Simulation summary

According to HSEsol, Li4HgS3 (space group Amm2) has a formation energy from the elements of -1.1 eV atom⁻¹.
According to r2SCAN, K4Pa3UN8 (space group R-3m) has a formation energy from the elements of -1.4 eV atom⁻¹.
At the r2SCAN level, Ta3Co5B2 (space group P4/mbm) shows a formation energy from the elements of -0.4 eV atom⁻¹.
At the r2SCAN level, YHfCo10 (space group Pmmm) shows a formation energy from the elements of -0.1 eV atom⁻¹.